DFT results

YSc4S6 in Cmcm was studied in DFT (r2SCAN), where its distance to the convex hull equals 23 meV/atom, its atomization energy per atom equals 5.67 eV/atom, its density of states at the Fermi level equals 0.34 per eV per atom, its bare linear specific-heat coefficient γb equals 8.8 mJ/(mol K²) and its crystallographic density Dx equals 3.62 g/cm3. Ca2Fe2Ge2N in C2/m was studied in PBEsol+DMFT, where its Sommerfeld coefficient equals 9.961 mJ/(mol K²). Within PBEsol+DMFT, PdNi5Te6Se2 in R3m is found to have a Sommerfeld coefficient of 30.23 mJ/(mol K²). NiGa3 in Cmcm was studied in DFT (r2SCAN), where its distance to the convex hull equals 84 meV/atom, its atomization energy per atom equals 3.49 eV/atom, its density of states at the Fermi level equals 0.25 per eV per atom, its bare linear specific-heat coefficient γb equals 2.36 mJ/(mol K²) and its crystallographic density Dx equals 7.55 g/cm3.